Computed values

r2SCAN+U+rVV10 run on TlNpVBr6 in P-31c finished: net moment = 0.00 μB per formula unit
r2SCAN run on Sc3GeC in Pm-3m finished: net moment = 0.00 μB per formula unit
r2SCAN run on AlB2-type tantalum diboride in P6/mmm finished: magnetic moment per formula unit = 0.00 μB
revTPSS run on Sc4CoNi2 in R-3m finished: total magnetic moment per formula unit = 0.00 μB